Q: What does DFT-LDA give for Ir1 K1 Se2 in R-3m (in the KIrS2 lattice)?
A: The hole mass (harmonic mean over directions) is 0.608 m_e.

Q: What does r²SCAN+D3(BJ) give for Mg2 S3 Te1 Zn2 in Amm2?
A: The hole mass (harmonic mean over directions) is 0.451 m_e.

Q: What does GGA-PBEsol give for Al1 Ir2 Sb1 Ta2 in I-42d?
A: The hole mass (harmonic mean over directions) is 0.474 m_e, the shear modulus (Hill average) is 83.16 GPa, the Young's modulus (Hill average) is 219.0 GPa, the elastic constant C11 is 294.3 GPa and the elastic constant C12 is 153.5 GPa.

Q: What does r²SCAN+rVV10 give for At4 Ba1 Sr1 in P-3m1 (superlattice with a 1 + 1 repeat)?
A: The hole mass (harmonic mean over directions) is 0.691 m_e.

Q: What does TASK give for Al2 As3 Ga2 Sb1 in P3m1?
A: The hole mass (harmonic mean over directions) is 0.264 m_e.

Task: estimate the r²SCAN+D3(BJ) result for a 2D form of Bi2 O1 S2 in C2/m (thickness 1 layer) (remark: doubtful).
Answer: hole mass (harmonic mean over directions) 1.142 m_e

Q: What does GGA-PBEsol give for SiGeO4 in P2221 (2 + 2 superlattice) (remark: doubtful)?
A: The hole mass (harmonic mean over directions) is 3.606 m_e.

Q: What does TASK give for K1 Na1 Rb1 Sb1 in F-43m?
A: The hole mass (harmonic mean over directions) is 0.683 m_e.

Q: What does HISS give for Ge1 Se4 Sn1 in P-42c?
A: The hole mass (harmonic mean over directions) is 0.463 m_e.

Q: What does AK13 give for ZnCd4Se2S3 in C2?
A: The hole mass (harmonic mean over directions) is 0.494 m_e and the median energy of the optical transitions is 6.699 eV.

Task: estimate the SCAN+rVV10 result for P1 S2 Se1 Te1 Tl1 in P1.
Answer: hole mass (harmonic mean over directions) 0.547 m_e

Task: estimate the HSE06 hybrid DFT result for GdGa3O6 in C2/m.
Answer: hole mass (harmonic mean over directions) 0.920 m_e, highest zone-centre vibration of the computed cell 782.9 cm⁻¹ and largest spin moment on one atom 6.925 μB

Task: estimate the GGA-PBEsol result for calcium orthostannate in Pbam (+3% (010) biaxial strain, out-of-plane dimension fixed) (remark: doubtful).
Answer: hole mass (harmonic mean over directions) 1.971 m_e

Task: estimate the N12 result for Ag1 O4 Ta1 Tl2 in Cm (remark: doubtful).
Answer: hole mass (harmonic mean over directions) 1.652 m_e

Q: What does LDA+U give for Cu2 Ga1 In1 O4 in P-3m1?
A: The hole mass (harmonic mean over directions) is 2.154 m_e.

Task: estimate the GGA-PBEsol result for H3GaNF3 in Aem2 (+2.25% biaxial strain in the (010) plane, other dimensions held) (remark: doubtful).
Answer: hole mass (harmonic mean over directions) 3.914 m_e